{"formula": "Co(0001) deposited on diamond-type C(110)", "xc": "r2SCAN+rVV10 with HSE06 band edges", "n-type Schottky barrier [eV]": 4.11}
{"formula": "cubic ZrN(100) on top of rhombohedral KLaTe2(10-14)", "xc": "r2SCAN+rVV10 with HSE06 band edges", "remark": "this method failed a lab check: a barrier's change between two metals on one substrate", "n-type Schottky barrier [eV]": 0.194, "p-type Schottky barrier [eV]": 1.77}
{"formula": "Sc3Si5 on a Si(001) substrate, with segregated Sb", "xc": "r2SCAN with HSE06 band edges", "remark": "this method failed its lab check", "n-type Schottky barrier [eV]": 0.06, "p-type Schottky barrier [eV]": 1.06}
{"formula": "Im-3m Cs(110) on Fd-3m ZnGa2O4(110)", "xc": "r2SCAN+rVV10 with HSE06 band edges", "remark": "this method failed a lab check: a barrier's change between two metals on one substrate", "n-type Schottky barrier [eV]": 0.24, "p-type Schottky barrier [eV]": 4.18}
{"formula": "fluorite-type PtIn2(110) on top of tetragonal InGaSb2(100) [zincblende (110)]", "xc": "r2SCAN+rVV10 with HSE06 band edges", "remark": "this method failed a lab check: a barrier's change between two metals on one substrate", "n-type Schottky barrier [eV]": 0.0327, "p-type Schottky barrier [eV]": 0.0798}
{"formula": "pyrochlore Bi2Ru2O7(111) on top of hexagonal BN(0001)", "xc": "r2SCAN+rVV10 with HSE06 band edges", "remark": "this method failed a lab check: a barrier's change between two metals on one substrate", "n-type Schottky barrier [eV]": 2.27, "p-type Schottky barrier [eV]": 3.25}
{"formula": "LaSi on a Si(001) substrate, with segregated Pt", "xc": "r2SCAN with HSE06 band edges", "remark": "this method failed its lab check", "n-type Schottky barrier [eV]": 0.26, "p-type Schottky barrier [eV]": 0.86}
{"formula": "amorphous Hf0.6Sc0.4O1.8 in contact with Ge", "xc": "r2SCAN with hybrid band edges", "remark": "a learned potential made the glass; this method failed its lab check", "CBO (Hf0.6Sc0.4O1.8 relative to Ge) [eV]": 2.733, "VBO (hole barrier) [eV]": 2.723}